Computed values

* V2Co3O10 (space group #166): DFT-r2SCAN volume of the unit cell (hexagonal axes, 45 atoms) 580.5 Å³
* BaSrIn4O8 (space group P1): DFT-PBEsol volume of the unit cell 220.7 Å³, number of atoms in the cell 14
* alpha-cristobalite silicon(IV) oxide: rigid-ion Morse (force field) volume of the unit cell (12 atoms) 159.4 Å³
* Ta4Ti3 (space group P6/mmm): SevenNet-l3i5 (machine-learned potential) volume of the unit cell (7 atoms) 124.3 Å³
* Cu2AgRh (space group #25): mBEEF volume of the unit cell 54.09 Å³, number of formula units Z 1
* Pb3Mg2S4Se (space group #160): DFT (LDA) volume of the unit cell (hexagonal axes, 30 atoms) 850.7 Å³, volume per atom 28.36 Å³
* Sc3SiC (space group Pm-3m): DFT-PBEsol volume of the unit cell 84.05 Å³, number of formula units Z 1, volume per atom 16.81 Å³
* Ni3TiSn2P6O24 (space group #146): r2SCAN+U volume of the unit cell (hexagonal axes, Z = 3) 1305 Å³
* InGaS2 (space group I222): DFT-PBE volume of the unit cell (16 atoms) 384.0 Å³, volume per atom 24.00 Å³
* AuPd3Cr (space group #15): MACE-MPA-0 (machine-learned potential) (remark: not the ground state) volume of the unit cell (Z = 4) 315.2 Å³
* cubic antiperovskite Mg3NSb: DFT-HSE06 volume of the unit cell 81.55 Å³, number of formula units Z 1
* ZrHfGeSiO8 (space group #6): DFT-PBE volume of the unit cell 130.5 Å³, number of formula units Z 1, volume per atom 10.87 Å³
* MnGeF4 (space group R-3m): r2SCAN+rVV10 volume of the unit cell (hexagonal axes) 222.7 Å³, number of formula units Z 3
* Bi2SeS3 (space group Cm): HSE06+D3 volume of the unit cell 599.1 Å³, number of formula units Z 4
* SnHgS (space group #156): DFT (LDA) volume of the unit cell (3 atoms) 67.68 Å³, volume per atom 22.56 Å³
* LiSi6N4 (space group #1): DFT-r2SCAN volume of the unit cell (44 atoms) 568.0 Å³